Calculated properties

| Formula | Space group | Case | Theory | Result |
|---|---|---|---|---|
| potassium vanadium trioxide (KVO3) | Pbcm | element: V | r2SCAN+U, harmonic | ratio of the lowest phonon gap's upper edge to its lower (1 if there is no gap) by r2SCAN+U 1.26; zero-point energy by r2SCAN+U 65.8 meV per atom; vibrational entropy at 298 K by r2SCAN+U 126.0 J/(mol K); mean frequency of V's vibrations by r2SCAN+U 404 cm⁻¹; mean force constant of V by r2SCAN+U 794 N/m |
| In2Ni2Pd | P3m1 | lattice fixed to that of Ni2CuIn2 | PBEsol+DMFT | electronic heat capacity coefficient γ 7.530 mJ/(mol K²) |